Calculated properties

Compound & Space group & System & Theory & Result \\
\hline
Pb$_{0.061}$Cd$_{0.939}$Te & F$\bar{4}$3m, No. 216 & randomly substituted solid solution & DFT-HSE06 & calculated energy gap 1.42 eV \\
LaCu$_2$BiO$_2$S$_2$ & P4mm, No. 99 & - & DFT-PBEsol & lowest q = 0 optical phonon frequency ν$_{opt}$ (minus sign if imaginary) 56.55 cm-1 \\
Ba2MgMo4O10(SeO3)4 & P1 & - & r2SCAN+U & stiffness matrix element C$_{24}$ -7.9 GPa; stiffness matrix element C$_{25}$ -0.6 GPa; stiffness matrix element C$_{26}$ -2.2 GPa; stiffness matrix element C$_{34}$ -0.8 GPa; stiffness matrix element C$_{35}$ 5.7 GPa; stiffness matrix element C$_{36}$ -2.8 GPa \\
Sc8FeRuCo2 & P21212 & 2 + 2 superlattice & PET-OMat-S (machine-learned potential) & ΔE$_f$ -0.25 eV atom⁻¹ \\